KBe2BO3F2 (R32)
functional: mBEEF
conventional cell volume (hexagonal axes, Z = 3): 322.0 Å³

Hf6NO (#147)
functional: GGA-PBEsol
unit cell volume (24 atoms): 404.5 Å³

Ga2In2AsPSb2 (#6)
functional: GGA-PBE
cell volume V: 232.4 Å³
number of formula units Z: 1

Ba3As2S8 (#14)
functional: r²SCAN+rVV10
unit cell volume: 1391 Å³
number of atoms in the cell: 52
volume per atom: 26.75 Å³

Ag2HgGeSe2S2 (C2)
functional: HSE
unit cell volume (Z = 2): 398.9 Å³

ZrVCN (#160)
functional: MS1
volume of the conventional unit cell (hexagonal axes): 127.6 Å³
number of atoms in the cell: 12

AgSbTe (#2)
functional: r²SCAN+rVV10
cell volume V (Z = 4): 360.6 Å³

lutetium aluminum oxide (LuAl3O6) (#146)
functional: r²SCAN
volume of the conventional unit cell (hexagonal axes, 30 atoms): 285.4 Å³

intermetallic Zr6Ti4CuAg (#139)
functional: SOGGA
cell volume (Z = 2): 454.3 Å³
volume per atom: 18.93 Å³

tetragonal Ba122
functional: RPBE
unit cell volume: 215.3 Å³
number of atoms in the cell: 10
volume per atom: 21.53 Å³

manganese molybdenum sulfide (MnMo3S8) (#166)
functional: rVV10
conventional cell volume (hexagonal axes): 672.6 Å³
number of atoms in the cell: 36

NaNCO (#160)
functional: SevenNet-0 (machine-learned potential)
unit cell volume (hexagonal axes): 176.8 Å³
number of formula units Z: 3

lutetium indium gallium oxide (Lu2InGaO6) (#164)
functional: MACE-MPA-0+D3(BJ) (machine-learned potential)
unit-cell volume: 133.8 Å³
number of formula units Z: 1

tantalum silicide (Ta5Si) (#166)
functional: HSE
unit cell volume (hexagonal axes): 320.4 Å³
number of atoms in the cell: 18

2H-copper gallium oxide
functional: GGA-PBEsol
volume of the unit cell: 87.53 Å³
number of atoms in the cell: 8

niobium(V) oxide (#59)
functional: PET-OMAD-S (machine-learned potential)
unit cell volume: 195.1 Å³
number of formula units Z: 2
volume per atom: 13.94 Å³

defect chalcopyrite cadmium gallium selenide
functional: r²SCAN
cell volume V (Z = 2): 365.4 Å³

Mo2SSe3 (#6)
functional: r²SCAN+rVV10
volume of the unit cell: 123.8 Å³
number of formula units Z: 1

lanthanum nickel phosphide (La2NiP) (#62)
functional: GGA-PBEsol
conventional cell volume: 359.5 Å³
number of formula units Z: 4

magnesium zinc oxide (MgZnO2) (#115)
functional: GGA-PBE
unit cell volume: 48.99 Å³
number of formula units Z: 1

TaPt2Cu (Pmmm)
functional: r²SCAN
unit cell volume: 59.44 Å³
number of formula units Z: 1

intermetallic La2IrPd (#123)
functional: PET-OMAD-S (machine-learned potential)
unit cell volume (4 atoms): 92.24 Å³
volume per atom: 23.06 Å³

magnesium manganese oxide (Mg3MnO4) (#221)
functional: GGA-PBEsol
unit cell volume: 77.43 Å³
number of formula units Z: 1
volume per atom: 9.679 Å³

intermetallic Fe2Co2PtAu3 (#99)
functional: GGA-PBE
cell volume: 117.0 Å³
number of atoms in the cell: 8

sodium palladium phosphide (Na6PdP2) (#166)
functional: r²SCAN
unit cell volume (hexagonal axes, Z = 3): 577.0 Å³

intermetallic Rh2Al5 (#194)
functional: r²SCAN
unit-cell volume (Z = 4): 423.4 Å³

PtGeSeTe (#123)
functional: GGA-PBEsol
unit-cell volume: 83.04 Å³
number of formula units Z: 1

intermetallic MgLa2Zn3Al4 (#115)
functional: PET-MAD-S 1.6 (machine-learned potential)
cell volume: 205.1 Å³
number of formula units Z: 1

LaAuCd (P-62m)
functional: r²SCAN
unit cell volume (Z = 3): 227.0 Å³

NbWV2O8 (P2/m)
functional: GGA-PBE
cell volume V: 132.2 Å³
number of formula units Z: 1

SnAl4Sb2Te (#121)
functional: PBEsol+D3(BJ)
conventional cell volume (16 atoms): 458.4 Å³

intermetallic BaGa5 (#191)
functional: OFR2
cell volume V (Z = 1): 130.5 Å³